formula, symmetry, method, area fraction of {001} facets in the Wulff shape [%]
AgCd2AlSe4, I-42m, r2SCAN+rVV10, 6.9